First-principles data

We ran r²SCAN with HSE06 band edges on an O-on-P substitution in tetragonal ZnBaPF (P4/nmm, #129) and found that its transition level above valence band (+1/0) is 1.21 eV and its transition level below conduction band (+1/0) is 0.01 eV.

We ran HSE on CsRb2Ge2Br7 (C2/m) and found that its calculated least direct gap is 1.60 eV and its calculated band gap with spin-orbit coupling is 1.55 eV.

When monoclinic TiNaCs2F6 (C2/m, #12) is calculated with HSE, the sizes of the largest moments within atomic spheres (Ti) is 0.72 μB.

When monoclinic Y5Se6 (C2/m, #12) is calculated with r²SCAN+rVV10, the absorption of a small sphere in water (400 to 700 nm) is 11 μm²/μm³ and the absorption of a small sphere in water (700 to 1350 nm) is 31 μm²/μm³.